Q: What does DFT (r2SCAN) give for LaAlTe2 (space group Pm)?
A: The mean Te NN distance is 2.755 Å.